B3LYP-D3(BJ) energies with OrbMol vibrations in transition-state theory predicts that TMSDMA at 380 °C has a log10 of the selectivity for oxide of 6.73.

B3LYP-D3(BJ) energies with OrbMol vibrations in transition-state theory gives B(SCC(F)(F)F)3 at 450 °C a log10 of the selectivity for oxide of -0.49.